| Formula | Space group | Theory | Result |
|---|---|---|---|
| TaNbAsP | Imm2 | DFT (PBEsol) | unit-cell volume (8 atoms) 131.5 Å³ |
| ZnBe3Te4 | P-4m2 | DFT (r2SCAN) | unit-cell volume (8 atoms) 192.6 Å³; volume per atom 24.07 Å³ |
| SnSi4Ge11 | Pm | DFT (PBEsol) | unit-cell volume 364.9 Å³; number of formula units Z 1 |
| rocksalt CsF | Fm-3m | DFT (PBE) | unit-cell volume 223.4 Å³; number of formula units Z 4 |
| WMo2Se2Te4 | P3m1 | r2SCAN+rVV10+SOC | unit-cell volume 221.6 Å³; number of atoms in the cell 9 |
| Sn2GeSi5 | P-42m | SCAN | unit-cell volume 188.5 Å³; number of formula units Z 1 |
| KNa4H5 | C2/m | DFT (r2SCAN) | unit-cell volume 311.2 Å³; number of atoms in the cell 20 |
| SrMgZnF6 | P312 | DFT (PBEsol) | unit-cell volume (Z = 1) 125.0 Å³; volume per atom 13.89 Å³ |